Simulation summary

## MoSBr (space group #216), free carriers (electrons)
r2SCAN+SOC results
remark: The undoped crystal's own electrons and holes change the coefficient by 10 μV/K or more up to 10¹⁸ per cm³ at 900 K, and the second set's often at heavier doping and lower temperature too. Those values hang on the gap, and on giving electrons and holes the same relaxation time. r2SCAN usually makes a gap too narrow. HSE06 gives these bands a gap of 1.72 eV
thermoelectric power at 300 K and a carrier density of 1e+18 cm⁻³: -550 μV K⁻¹
thermoelectric power at 300 K and a carrier density of 1e+19 cm⁻³: -353 μV K⁻¹
thermoelectric power at 300 K and a carrier density of 1e+20 cm⁻³: -168 μV K⁻¹
thermoelectric power at 300 K and a carrier density of 1e+21 cm⁻³: -46 μV K⁻¹

## Heusler Fe2TiGa, (210)-oriented surface
DFT-r2SCAN results
remark: perhaps lowered by a distortion
surface energy γ: 1.9 J m-2

## BaCa3Ni (space group #221)
DFT-r2SCAN results
bulk modulus K: 22 GPa

## Ti2CrN3 (space group #139), -0.75% isotropic strain within the (001) plane
DFT-PBEsol results
theoretical band-gap energy: 0.0 eV

## CdAlSbTe (space group #160), N-for-Te substitution, growth conditions giving the lowest defect formation energy
r2SCAN+rVV10 with HSE06 band edges results
defect formation energy at the valence band maximum (q = 0): 3.99 eV
defect formation energy at the valence band maximum (q = -1): 4.04 eV

## BaPt2Cd4 (space group #136)
DFT-r2SCAN results
orbital-resolved DOS at EF for Ba 5d (eV⁻¹ per Ba atom): 0.43
orbital-resolved DOS at EF for Pt 5d (eV⁻¹ per Pt atom): 0.17
orbital-resolved DOS at EF for Cd 4d (eV⁻¹ per Cd atom): 0.006

## Sr3Ag4Zn4 (space group #71)
DFT-r2SCAN results
Ag 4d orbital occupancy per atom: 9.9
centroid of the occupied Ag 4d PDOS (EF = 0): -5.06 eV
Zn 3d orbital occupancy per atom: 10
centroid of the occupied Zn 3d PDOS (EF = 0): -7.48 eV

## Ba3ZnTe2S3 (space group P63/m)
r2SCAN+rVV10 results
atomic volume: 30 A^3/atom

## CaMgO2 (calcium magnesium dioxide) (space group #62)
DFT-r2SCAN results
nearest-neighbour bond length d(Mg–O): 2.02 Å
nearest-neighbour bond length d(Ca–O): 2.36 Å

## Ta4Nb3VC8 (space group #10)
DFT (LDA) results
mean density of states in a window of roughly ±0.4 eV centred on EF: 0.374 states/eV per atom

## Mg2(AsO4)F (space group #9)
DFT-r2SCAN results
B/G ratio: 1.99
longitudinal sound velocity vL: 7.05 km s⁻¹
sound velocity vT (shear mode): 3.87 km s⁻¹
Debye velocity: 4.31 km s⁻¹
θ_Debye: 566 K
amorphous limit of the lattice thermal conductivity: 1.6 W m⁻¹ K⁻¹

## Mg5Pd2Ga5 (space group C2/m)
DFT-r2SCAN results
worst-axis ρ0λ: 19.3 ×10⁻¹⁶ Ω m²